Calculated properties

At the r²SCAN+rVV10 shifted to the HSE06 gap level, C18H24N4O8S2 in P-1 shows a refractive index n (λ → ∞) of 1.73, an optical dielectric constant of 2.98, a n(589 nm) of 1.77, an optical birefringence (λ → ∞) of 0.327, a 589 nm birefringence of 0.376 and an Abbe number (νd) of 21. At the Boltzmann equation in r²SCAN level, Cs4NiPdSbP3 in P2_1/m shows a r2SCAN BTE coherent share of κ_lat at 300 K of 26.52 %, a ratio of largest to smallest principal lattice thermal conductivity at 300 K from the phonon Boltzmann equation at the r²SCAN level of 2.21, a lowest directional κL at 300 K (r2SCAN, phonon BTE) of 0.30 W/m-K, an average relative linewidth ⟨Γ/ω⟩ at 300 K from the r2SCAN phonon Boltzmann equation of 4.24 % and a r2SCAN direction-averaged lattice thermal conductivity κL at 300 K of 0.44 W/m-K. At the r2SCAN meta-GGA level, Sr2TiO3F2 in P4/nmm shows a Sr phonon band center of 144 cm-1, a Ti phonon band center of 353 cm-1, an O phonon band center of 411 cm-1 and a F phonon band center of 242 cm-1. According to HSE06 hybrid DFT, NiAgIn4 in P4/mmm (P = 6 GPa) has a DOS near EF (about ±0.2 eV) of 0.264 states/eV per atom. At the r2SCAN meta-GGA level, CuAuIn in Imma (remark: doubtful) shows a DOS near EF (about ±0.2 eV) of 0.241 states/eV per atom. According to r2SCAN meta-GGA, Na3Ag(NO3)4 in R32 has an average partial charge on sodium by Bader partitioning of 0.90 e, an average partial charge on silver by Bader partitioning of 0.79 e, an average partial charge on nitrogen by Bader partitioning of 0.91 e and an average partial charge on oxygen by Bader partitioning of -0.59 e. According to r²SCAN+rVV10, P-3m1 AgScSe2(10-12)/Fm-3m Li3Sb(111) has an ideal work of separation of 0.90 J/m^2, a shortest film–substrate distance of 2.45 Å and an interfacial dipole energy of 1.61 eV. According to PBEsol+SOC, CaMn2O5 in Pmmn (+3% strain applied along the [001] axis) has a maximum local spin moment of 2.504 μ_B and a largest magnitude of the atomic orbital moment μL of 0.023 μ_B. At the r²SCAN+D3(BJ) level, C8H6I4 in P-1 shows a computed direct band gap of 2.781 eV. According to HSE12, NaLi2AcP2 in P-3m1 (+1.6% strain applied along the [0001] axis) has a computed electronic band gap of 1.68 eV. According to r2SCAN meta-GGA, Sc2Al3Ge in R-3m has a volume per atom of 17.6 A^3/atom. According to r2SCAN meta-GGA, BaGa4O7 in Pmn21 has a specific heat (300 K) of 0.431 J/g·K. According to HSE06 hybrid DFT, a HT-clinoenstatite magnesium metasilicate(110) slab (top layer O, then Mg, from the bulk band edges) has a surface electron affinity χ of 2.17 eV. According to r²SCAN+rVV10, SrCuScTeSe2 in Cmcm has a Te-site Vzz of 5.63 ×10²¹ V/m², an EFG asymmetry parameter η at the Te site of 0.89, a Se-site Vzz of 7.07 ×10²¹ V/m² and an EFG asymmetry parameter η at the Se site of 0.57. At the r2SCAN meta-GGA level, Na2CoSe2 in Ibam (T = 300 K) shows a lattice thermal conductivity along the a axis within a single 100 nm grain of 1.1 W/m-K, a phonon thermal conductivity in the b direction inside one 100 nm grain of 0.68 W/m-K and an intragranular κ_lat along the c axis (grain size 100 nm) of 1.2 W/m-K. According to r2SCAN meta-GGA, Hf2TiZn6 in P6/mmm has a volume per atom of 16.0 A^3/atom.